Calculations on CaLaAsTe (R3m, #160) with r2SCAN+rVV10 yield a formation energy relative to the convex hull of 53 meV/atom, an E_coh of 4.83 eV/atom, a volumetric mass density of 5.14 g/cm^3 and an energy of formation including the spin-orbit interaction of -1.825 eV/atom.
Calculations on Ac₂MgCrO₆ (P2₁/c, #14) with r2SCAN+U yield a formation energy relative to the convex hull of 0.0 meV/atom, a volumetric mass density of 8.46 g/cm^3 and an energy of formation including the spin-orbit interaction of -3.221 eV/atom.
Calculations on Li₂Ba₂ThSe₅ (C2/m, #12) with r2SCAN+rVV10 yield a formation energy relative to the convex hull of 0.0 meV/atom, an E_coh of 4.79 eV/atom, a volumetric mass density of 5.49 g/cm^3 and an energy of formation including the spin-orbit interaction of -2.030 eV/atom.
With r²SCAN, we obtain for SrMoO₄ (C2/m, #12) a formation energy relative to the convex hull of 100 meV/atom, an E_coh of 5.80 eV/atom and a volumetric mass density of 3.61 g/cm^3. When SrMoO4 (I41/a) is measured, the density is 4.662 g/cm³ (298 K).
Calculations on C₁₆H₁₇NO (P2₁, #4) with r2SCAN+rVV10 yield a formation energy relative to the convex hull of 181 meV/atom, an E_coh of 4.94 eV/atom and a volumetric mass density of 1.32 g/cm^3.
With r²SCAN, we obtain for Li₂CeTmSe₄ (P2/m, #10) (remark: 4f levels left out) a formation energy relative to the convex hull of 10 meV/atom, a volumetric mass density of 5.54 g/cm^3 and a net magnetic moment excluding Tm 4f moments of 1 μB per formula unit.
With r²SCAN, we obtain for Li₂AuPS₄ (I4̄, #82) a formation energy relative to the convex hull of 85 meV/atom, an E_coh of 3.44 eV/atom, a volumetric mass density of 3.83 g/cm^3 and an energy of formation including the spin-orbit interaction of -0.713 eV/atom.
Calculations on OsO₂F₃ (Pc, #7) with r2SCAN+rVV10 yield a formation energy relative to the convex hull of 22 meV/atom, an E_coh of 4.37 eV/atom, a volumetric mass density of 6.03 g/cm^3 and an energy of formation including the spin-orbit interaction of -1.553 eV/atom.
Calculations on Cs3KS4 (Immm) with r2SCAN+rVV10 yield a formation energy relative to the convex hull of 59 meV/atom, an E_coh of 3.04 eV/atom and a volumetric mass density of 3.21 g/cm^3.
Calculations on C₇H₁₆ClN₃SSn (P1̄, #2) with r2SCAN+rVV10 yield a formation energy relative to the convex hull of 181 meV/atom, an E_coh of 4.08 eV/atom, a volumetric mass density of 1.85 g/cm^3 and an energy of formation including the spin-orbit interaction of -0.167 eV/atom.
Calculations on Cd₃GeBr₈ (R3̄m, #166) with r2SCAN+rVV10 yield a formation energy relative to the convex hull of 8 meV/atom, an E_coh of 2.58 eV/atom and a volumetric mass density of 5.01 g/cm^3.
With r2SCAN+U, we obtain for NiSeO4 (Pmn21) a formation energy relative to the convex hull of 56 meV/atom and a volumetric mass density of 4.89 g/cm^3. In experiments on NiSeO4 (NiSO4 type, Cmcm), the density is 4.808 g/cm³ (298 K, X-ray density, X-ray powder diffraction).
Calculations on YAc(AsO4)2 (I-4) with r²SCAN yield a formation energy relative to the convex hull of 56 meV/atom, an E_coh of 5.59 eV/atom, a volumetric mass density of 6.32 g/cm^3 and an energy of formation including the spin-orbit interaction of -2.577 eV/atom.
Calculations on C₁₂H₁₃BF₂O₄ (P1̄, #2) with r2SCAN+rVV10 yield a formation energy relative to the convex hull of 172 meV/atom, an E_coh of 5.03 eV/atom and a volumetric mass density of 1.56 g/cm^3.
With r²SCAN, we obtain for LaAg₄In (F4̄3m, #216) a formation energy relative to the convex hull of 0.0 meV/atom, an E_coh of 3.26 eV/atom and a volumetric mass density of 8.96 g/cm^3.
With r2SCAN+rVV10, we obtain for Rb2Nd2PaSe6 (C2/m) (remark: 4f levels left out) a formation energy relative to the convex hull of 14 meV/atom, a volumetric mass density of 5.09 g/cm^3, a total mag. moment w/o 4f contribution of 1 μB per formula unit and an energy of formation including the spin-orbit interaction of -1.895 eV/atom.